InAl2As2Sb in #8 was studied in HSE06 hybrid DFT, where its V/N equals 27 Å3/atom.
Sr2P in R-3m was studied in r2SCAN+rVV10, where its V/N equals 41 Å3/atom.
Within HSE06 hybrid DFT, UCu2 in #63 (remark: doubtful) is found to have a V/N of 18 Å3/atom.
Within DFT (PBEsol), Ca4N2ClI in #187 (under 4 GPa pressure) is found to have a V/N of 19 Å3/atom.